Calculated properties

defect chalcopyrite HgAl2Se4, antisite Hg on the Al sublattice, site 2b at 0 0 0.5 | r²SCAN with HSE06 band edges (remark: further charges may be stable) | number of unpaired electrons (q = +3) 0.00 | number of unpaired electrons (q = +1) 0.00 | number of unpaired electrons (q = 0) 1 | number of unpaired electrons (q = -1) 0.00
SrBiO2Br [No. 63], antisite Sr on the Bi sublattice | r²SCAN with HSE06 band edges (remark: further charges may be stable) | number of unpaired electrons (q = 0) 1 | number of unpaired electrons (q = -1) 0.00
Ba2HfO4 [No. 139], native Hf interstitial | r²SCAN with HSE06 band edges (remark: further charges may be stable) | number of unpaired electrons (q = +4) 0.00 | number of unpaired electrons (q = +2) 0.00 | number of unpaired electrons (q = +1) 1
ordered CuIn0.5Al0.5S2 [No. 121], vacancy on the Al sublattice | r²SCAN with HSE06 band edges | number of unpaired electrons (q = -1) 2 | number of unpaired electrons (q = -2) 1
GaAlO3 [No. 155], Mg replacing Al | r²SCAN with HSE06 band edges | number of unpaired electrons (q = +1) 0.00 | number of unpaired electrons (q = 0) 1 | number of unpaired electrons (q = -1) 0.00
stannite Cu2CdSnS4, N replacing S | r²SCAN with HSE06 band edges | number of unpaired electrons (q = 0) 1 | number of unpaired electrons (q = -1) 0.00
Cu2CdGeTeS3 [No. 8], vacancy on the Ge sublattice | r²SCAN with HSE06 band edges | number of unpaired electrons (q = +2) 0.00 | number of unpaired electrons (q = +1) 1 | number of unpaired electrons (q = 0) 0.00 | number of unpaired electrons (q = -2) 0.00
monoclinic Ga2O3, Pd in an interstitial position | r²SCAN with HSE06 band edges (remark: further charges may be stable) | number of unpaired electrons (q = +4) 0.00 | number of unpaired electrons (q = +2) 0.00 | number of unpaired electrons (q = +1) 1 | number of unpaired electrons (q = 0) 0.00
β-Ca3N2, Co replacing Ca | r²SCAN with HSE06 band edges | number of unpaired electrons (q = +1) 4 | number of unpaired electrons (q = 0) 3 | number of unpaired electrons (q = -1) 2
GaAl2As3 [No. 9], antisite As on the Al sublattice, site 4a at 0.5 0.08 0.5 | r²SCAN with HSE06 band edges | number of unpaired electrons (q = +2) 0.00 | number of unpaired electrons (q = +1) 1 | number of unpaired electrons (q = 0) 0.00 | number of unpaired electrons (q = -1) 1
La2(SeO3)3 [Pnma], C on O's site, site 8d at 0.06 0.66 0.76 | r²SCAN with HSE06 band edges (remark: further charges may be stable) | number of unpaired electrons (q = +4) 0.00 | number of unpaired electrons (q = +2) 0.00 | number of unpaired electrons (q = +1) 1 | number of unpaired electrons (q = 0) 0.00
K3AlP2 [No. 2], Ni replacing Al, site 2i at 0.35 0.22 0.57 | r²SCAN+rVV10 with HSE06 band edges (remark: further charges may be stable) | number of unpaired electrons (q = -1) 2
AgInTeS [Cc], Sn on In's site | r²SCAN+rVV10 with HSE06 band edges | number of unpaired electrons (q = +1) 0.00 | number of unpaired electrons (q = 0) 1 | number of unpaired electrons (q = -1) 0.00
LaSb3O9 [No. 63], Mg replacing La | r²SCAN with HSE06 band edges (remark: further charges may be stable) | number of unpaired electrons (q = 0) 1 | number of unpaired electrons (q = -1) 0.00
BaAlNbO5 [No. 15], Si replacing Al | r²SCAN with HSE06 band edges (remark: further charges may be stable) | number of unpaired electrons (q = +1) 0.00 | number of unpaired electrons (q = 0) 1
Rb2Na3ReO6 [No. 12], antisite Na on the Rb sublattice | r²SCAN with HSE06 band edges | number of unpaired electrons (q = +2) 0.00 | number of unpaired electrons (q = +1) 1 | number of unpaired electrons (q = 0) 0.00
SrY2O4 [Fd-3m], O vacancy | r²SCAN with HSE06 band edges (remark: further charges may be stable) | number of unpaired electrons (q = +2) 0.00 | number of unpaired electrons (q = +1) 1 | number of unpaired electrons (q = 0) 0.00
Ta4Co5As5 [No. 82], vacancy on the Ta sublattice | r²SCAN with HSE06 band edges | number of unpaired electrons (q = -1) 4 | number of unpaired electrons (q = -2) 3 | number of unpaired electrons (q = -3) 2
Cs5BiMo4O16 [No. 15], vacancy on the Bi sublattice | r²SCAN with HSE06 band edges (remark: further charges may be stable) | number of unpaired electrons (q = +1) 2 | number of unpaired electrons (q = 0) 1 | number of unpaired electrons (q = -1) 0.00 | number of unpaired electrons (q = -2) 1 | number of unpaired electrons (q = -3) 0.00
Mg2OSe [Pmmn], O vacancy | r²SCAN with HSE06 band edges (remark: further charges may be stable) | number of unpaired electrons (q = +2) 0.00 | number of unpaired electrons (q = +1) 1 | number of unpaired electrons (q = 0) 0.00
C17H17ClN2O3 [No. 2], vacancy on the H sublattice, site 2i at 0.14 0.57 0.31 | r²SCAN+rVV10 with HSE06 band edges (remark: further charges may be stable) | number of unpaired electrons (q = +1) 0.00 | number of unpaired electrons (q = 0) 1
monoclinic As2Se3 [No. 14], Sn replacing As, site 4e at 0.37 0.2 0.76 | r²SCAN+rVV10 with HSE06 band edges | number of unpaired electrons (q = +1) 0.00 | number of unpaired electrons (q = 0) 1 | number of unpaired electrons (q = -1) 0.00
alpha-MoO3 [No. 62], Cu in an interstitial position | r²SCAN+rVV10 with HSE06 band edges (remark: further charges may be stable) | number of unpaired electrons (q = +3) 0.00 | number of unpaired electrons (q = +2) 1 | number of unpaired electrons (q = +1) 0.00 | number of unpaired electrons (q = 0) 1
zinkosite (ZnSO4), N replacing O, site 4c at 0.35 0.25 0.45 | r²SCAN with HSE06 band edges (remark: By its imaginary polar vibration the perfect crystal would distort at 0 K, and these numbers are for the undistorted form) | number of unpaired electrons (q = +1) 2 | number of unpaired electrons (q = 0) 1 | number of unpaired electrons (q = -1) 0.00
ordered Mg0.5Zn0.5Se [No. 160], Li replacing Zn | r²SCAN+rVV10 with HSE06 band edges (remark: further charges may be stable) | number of unpaired electrons (q = 0) 1 | number of unpaired electrons (q = -1) 0.00
ordered CaZr0.5Ti0.5SiO5 [No. 2], Mn replacing Zr | r²SCAN with HSE06 band edges (remark: further charges may be stable) | number of unpaired electrons (q = +2) 1 | number of unpaired electrons (q = +1) 2 | number of unpaired electrons (q = 0) 3 | number of unpaired electrons (q = -1) 4 | number of unpaired electrons (q = -2) 5
ZnBeSi2N4 [I-4], Li on Zn's site | r²SCAN with HSE06 band edges (remark: further charges may be stable) | number of unpaired electrons (q = 0) 1 | number of unpaired electrons (q = -1) 0.00
LiSi2N3 [Cmc21], Si on Li's site | r²SCAN with HSE06 band edges | number of unpaired electrons (q = -3) 0.00
InAs, Ca replacing In | r²SCAN+rVV10 with HSE06 band edges | number of unpaired electrons (q = 0) 1 | number of unpaired electrons (q = -1) 0.00